Simulation summary

PBEsol predicts that Ti2HfCN2 [I4/mmm] has a unit cell volume (12 atoms) of 124.3 Å³.
RPBE gives inverse spinel cobalt gallate [No. 74] a unit cell volume of 304.6 Å³ and a number of atoms in the cell of 28.
PET-OMat-S (machine-learned potential) gives trigonal SrCa$_3$Au$_4$ [No. 156] a unit cell volume (8 atoms) of 246.2 Å³ and a volume per atom of 30.78 Å³.
HSE06+D3 gives hexagonal OsN$_3$O$_3$Br [No. 186] a unit cell volume (Z = 2) of 315.7 Å³.
PBE predicts that tetragonal PaHf$_2$O$_6$ [No. 136] has a unit cell volume (18 atoms) of 252.0 Å³ and a volume per atom of 14.00 Å³.
MACE-MPA-0 (machine-learned potential) predicts that antifluorite lithium telluride has a unit cell volume (Z = 4) of 276.6 Å³.
PBEsol gives tetragonal EuIn$_2$Si$_2$ [No. 99] a unit cell volume (5 atoms) of 136.4 Å³ and a volume per atom of 27.29 Å³.
PBEsol gives TaFeCoPb [F-43m] a unit cell volume of 235.0 Å³ and a number of formula units Z of 4.
MACE-MPA-0 (machine-learned potential) predicts that W2MoSi6 [C2/m] has a unit cell volume of 243.5 Å³, a number of formula units Z of 2 and a volume per atom of 13.53 Å³.
PBEsol predicts that tetragonal Sr$_4$BiTeSBr [No. 119] has a unit cell volume of 536.1 Å³ and a number of formula units Z of 2.
r2SCAN+rVV10 predicts that K2Y2USe6 [C2/m] has a unit cell volume (Z = 2) of 686.0 Å³.
rVV10 predicts that rhombohedral AuSnBi [No. 166] has a unit cell volume (hexagonal axes) of 517.7 Å³, a number of atoms in the cell of 18 and a volume per atom of 28.76 Å³.
rev-vdW-DF2 gives monoclinic KAsSeS [No. 6] a unit cell volume (4 atoms) of 118.9 Å³.
r2SCAN gives rhombohedral Ba$_2$Mg$_{14}$Cd$_3$ [No. 166] a unit cell volume (hexagonal axes) of 1459 Å³ and a number of atoms in the cell of 57.
WC gives trigonal CaB$_2$O$_3$F$_2$ [No. 157] a unit cell volume of 73.59 Å³ and a number of formula units Z of 1.
r2SCAN+U+rVV10 gives cubic thallium manganese chloride a unit cell volume (5 atoms) of 124.2 Å³.
HSE06 predicts that BaTi2P2 [I4/mmm] has a unit cell volume (10 atoms) of 219.3 Å³ and a volume per atom of 21.93 Å³.
PBEsol gives trigonal Sb$_3$Se$_2$S [No. 164] a unit cell volume (Z = 1) of 143.5 Å³.
PBEsol gives tetragonal Ba$_2$La$_2$O$_5$ [No. 123] a unit cell volume of 179.9 Å³ and a number of formula units Z of 1.
PBEsol predicts that orthorhombic TaVSn [No. 74] has a unit cell volume of 204.9 Å³, a number of formula units Z of 4 and a volume per atom of 17.08 Å³.
r2SCAN+rVV10 predicts that tetragonal K2SnCl6 [P4/mnc] has a unit cell volume (Z = 2) of 483.1 Å³.
MACE-MPA-0+D3(BJ) (machine-learned potential) predicts that cassiterite (stannic oxide) has a unit cell volume (Z = 2) of 73.98 Å³.
r2SCAN+U predicts that triclinic Ag$_2$CrF$_6$ [No. 1] has a unit cell volume (Z = 1) of 128.3 Å³.
r2SCAN gives monoclinic Ti$_2$TaC$_2$ [No. 15] a unit cell volume (20 atoms) of 249.2 Å³ and a volume per atom of 12.46 Å³.
PBEsol predicts that monoclinic Zr$_2$GeSi$_2$ [No. 15] has a unit cell volume of 338.5 Å³ and a number of atoms in the cell of 20.
PBE predicts that monoclinic SnGeBiSb$_3$Te$_8$ [No. 6] has a unit cell volume (14 atoms) of 449.7 Å³ and a volume per atom of 32.12 Å³.
r2SCAN predicts that tetragonal Mg$_2$Pt$_4$ZnSi$_3$ [No. 115] has a unit cell volume (10 atoms) of 164.0 Å³ and a volume per atom of 16.40 Å³.
mBEEF predicts that Zr2Ir6B [Fm-3m] has a unit cell volume of 510.1 Å³ and a number of formula units Z of 4.
PBEsol predicts that Ba2SeS [P4/mmm] has a unit cell volume of 134.9 Å³ and a number of atoms in the cell of 4.
PBE0 predicts that Pb2ZrTiO6 [P4mm] has a unit cell volume (10 atoms) of 137.6 Å³.
CHGNet 0.3.0+D3(BJ) (machine-learned potential) predicts that θ-Al2O3 [C2/m] has a unit cell volume of 188.9 Å³ and a number of atoms in the cell of 20.
vdW-DF2 gives orthorhombic TaMoSi [No. 62] a unit cell volume (Z = 4) of 196.5 Å³.